Compound, Space group, Theory, Result
Ta7Fe6, R-3m, DFT (r2SCAN), "unit cell volume (hexagonal axes, 39 atoms) 578.4 Å³"
orthorhombic Pb₂ZrNbO₆, "Pmm2, orthorhombic", MACE-MPA-0 (machine-learned potential), cell volume 148.2 Å³; number of formula units Z 1
BaSrPb, P4/nmm, rVV10, volume of the conventional unit cell (6 atoms) 264.4 Å³
tetragonal Ba₄PbO₅, "I4, tetragonal", DFT (r2SCAN), cell volume 412.4 Å³; number of formula units Z 2; volume per atom 20.62 Å³
tetragonal ZrV₂N₃, "I4/mmm, tetragonal", SevenNet-0 (machine-learned potential), cell volume 120.7 Å³; number of formula units Z 2
orthorhombic V₆MoRh, "Cmmm, orthorhombic", HISS, unit cell volume (16 atoms) 211.4 Å³; volume per atom 13.21 Å³
tetragonal Pd₄CuSi₃, "P4/mmm, tetragonal", r2SCAN+SOC, cell volume 109.6 Å³; number of atoms in the cell 8; volume per atom 13.70 Å³
rhombohedral Sc₃Zr₂N₄, "R3̄m, rhombohedral", DFT (r2SCAN), unit cell volume (hexagonal axes) 355.9 Å³; number of atoms in the cell 27
NbWSi, Pnma, DFT (r2SCAN), cell volume (12 atoms) 186.4 Å³
hexagonal K₃LuSi₂O₇, "P6₃/mmc, hexagonal", DFT (r2SCAN), unit cell volume 396.5 Å³; number of atoms in the cell 26
triclinic Sr₄CdSn₁₁O₁₆, "P1, triclinic", DFT (r2SCAN), volume of the unit cell 583.0 Å³; number of formula units Z 1
La2Ti3O9, C2/m, r2SCANh, volume of the unit cell (Z = 4) 693.8 Å³
cubic LaO, "Fm3̄m, cubic", DFT (LDA), unit cell volume 129.6 Å³; number of atoms in the cell 8
monoclinic Sr₂MgO₂I₂, "C2/m, monoclinic", DFT-PBEsol, unit cell volume 337.3 Å³; number of atoms in the cell 14
LiO2, P21/c, DFT-PBEsol, cell volume V (Z = 4) 116.6 Å³
CuPt-ordered InGaP₂, "R3m, rhombohedral", DFT-PBEsol, unit cell volume (hexagonal axes) 272.4 Å³; number of atoms in the cell 12; volume per atom 22.70 Å³